{"formula": "ordered InP0.5As0.5", "sg": "C2/m", "xc": "DFT (PBEsol)", "unit-cell volume (16 atoms) [Å³]": 431.6}
{"formula": "ScAsO3", "sg": "R3m", "xc": "hybrid DFT (HSE06)", "cell volume (hexagonal axes) [Å³]": 219.3, "number of atoms in the cell": 15, "volume per atom [Å³]": 14.62}
{"formula": "La2PdPtPAsO2", "sg": "Pmm2", "xc": "MACE-MPA-0 (machine-learned potential)", "volume of the conventional unit cell (Z = 1) [Å³]": 144.2}
{"formula": "AgCs2SbI6", "sg": "P4/mmm", "xc": "PET-MAD-S 1.6 (machine-learned potential)", "unit cell volume (10 atoms) [Å³]": 439.7}